Computed values

PbGeAs<sub>2</sub> (space group P-4m2) by PBEsol+D3 -> cell volume V (Z = 1) 112.4 Å³
AcGaHfO<sub>5</sub> (space group C2/c) by DFT-r2SCAN -> unit cell volume 459.8 Å³, number of atoms in the cell 32
Sn<sub>2</sub>GeSiO<sub>8</sub> (space group I-4) by DFT-PBEsol -> unit cell volume 246.4 Å³, number of formula units Z 2, volume per atom 10.27 Å³
Ba5Ca3Cd2 (space group P1) by HISS -> volume of the unit cell (10 atoms) 489.0 Å³, volume per atom 48.90 Å³
MgCd<sub>3</sub>S<sub>4</sub> (space group P3m1) by DFT-HSE06 -> volume of the conventional unit cell 198.6 Å³, number of formula units Z 1, volume per atom 24.83 Å³
Mo<sub>2</sub>C (space group Pn-3m) by DFT-r2SCAN -> unit cell volume (Z = 2) 89.76 Å³
Hf2Rh2In (space group P4/mbm) by DFT-PBEsol -> unit-cell volume (10 atoms) 180.2 Å³
Zn<sub>5</sub>Sn (space group R32) by DFT (LDA) -> conventional cell volume (hexagonal axes) 292.4 Å³, number of formula units Z 3, volume per atom 16.24 Å³
NaRhSe2 (space group R-3m) by DFT (LDA) -> unit-cell volume (hexagonal axes, Z = 3) 236.2 Å³, volume per atom 19.68 Å³
Pu2C3-type Th<sub>2</sub>C<sub>3</sub> by DFT-r2SCAN -> cell volume V 629.2 Å³, number of atoms in the cell 40
LaSi2Al2 (space group I4/mmm) by PET-MAD-S 1.6 (machine-learned potential) -> unit cell volume 190.2 Å³, number of atoms in the cell 10
ordered CaSe<sub>0.25</sub>S<sub>0.75</sub> (space group Pm-3m) by r2SCAN+rVV10 -> unit cell volume 188.7 Å³, number of atoms in the cell 8
half-Heusler VCoSn by PET-OMAD-S (machine-learned potential) -> unit cell volume 188.4 Å³, number of formula units Z 4, volume per atom 15.70 Å³
LiO (space group P-6m2) by WC -> volume of the unit cell (4 atoms) 33.68 Å³
Fe<sub>7</sub>Co (space group Pmmm) by PET-OMat-S (machine-learned potential) -> cell volume 85.00 Å³, number of formula units Z 1, volume per atom 10.63 Å³
AuAg<sub>2</sub>Zn (space group I4/mmm) by DFT-PBEsol -> cell volume V 128.6 Å³, number of formula units Z 2